First-principles data

ZrTaTi2Si4 in Pm, No. 6 by r2SCAN => ⟨dNN⟩ (Ta site, 7-fold coordination) 2.646 Å